{"formula": "PdAuSb4", "sg": "#14", "xc": "DFT (r2SCAN)", "occupation n_5p per Sb atom": 3.3, "occupied Sb 5p band center relative to the Fermi level [eV]": -3.30}
{"formula": "Sc2ZnAl3", "sg": "P63/mmc", "xc": "DFT (r2SCAN)", "occupation n_3d per Sc atom": 2.0, "occupied Sc 3d band center relative to the Fermi level [eV]": -1.44, "occupation n_3d per Zn atom": 9.9, "occupied Zn 3d band center relative to the Fermi level [eV]": -7.70, "occupation n_3p per Al atom": 2.6, "occupied Al 3p band center relative to the Fermi level [eV]": -3.36}
{"formula": "Pb2HgCrO6", "sg": "#2", "xc": "r2SCAN+rVV10", "occupation n_6s per Pb atom": 1.8, "VBM-referenced center of mass of the occupied Pb 6s partial DOS [eV]": -5.34, "occupation n_6p per Pb atom": 0.9, "VBM-referenced center of mass of the occupied Pb 6p partial DOS [eV]": -2.87, "occupation n_5d per Hg atom": 9.7, "VBM-referenced center of mass of the occupied Hg 5d partial DOS [eV]": -5.63}
{"formula": "HfMoGa6", "sg": "#123", "xc": "DFT (r2SCAN)", "occupation n_5d per Hf atom": 3.5, "occupied Hf 5d band center relative to the Fermi level [eV]": -2.79, "occupation n_4d per Mo atom": 5.5, "occupied Mo 4d band center relative to the Fermi level [eV]": -2.64, "occupation n_4s per Ga atom": 1.0, "occupied Ga 4s band center relative to the Fermi level [eV]": -7.06}